DFT results

CaAl4S7 (space group Pmn21), interstitial S
functional: r2SCAN with HSE06 band edges
remark: further charges may be stable
emission linewidth at 300 K for hole capture by the -2 charge state: 0.45 eV

TlCaTeI (space group R3m)
functional: r2SCAN+rVV10
energy per unit area required to peel a layer from the bulk: 20.6 meV/Å²
layer exfoliation energy (ΔE_exf): 91 meV/atom
exfoliation energy relative to a lower-energy bulk stacking: 21.5 meV/Å²
electrostatic potential step across the monolayer: 1.60 eV

MgVSn₄ (space group I4/mcm)
functional: r2SCAN+SOC
MCA constant: 1.77 MJ/m³
MCA energy: 1.5 meV per magnetic atom
magnetocrystalline anisotropy field μ₀H_A: 20 T
magnetic hardness parameter κ: 6.54
theoretical limit of the magnetic energy product (BH)_max: 10 kJ/m³
magnetization due to electron spin: 0.23 T

NbRh₃Al₂ (space group P4/mmm)
functional: r²SCAN
lowest optical-branch frequency at the BZ center (negative for an imaginary mode): 113.0 1/cm